Zr2Co2Au (Immm) by PET-OMat-S (machine-learned potential) -> unit-cell volume 165.4 Å³, number of formula units Z 2
ScZr2C3 (P-3m1) by r2SCAN -> unit cell volume (Z = 2) 169.9 Å³